Simulation summary

With r²SCAN+U, we obtain for Sc2V2O7 in C2/m (remark: the magnetic order is undecided) a net moment of 0.2 μB/atom.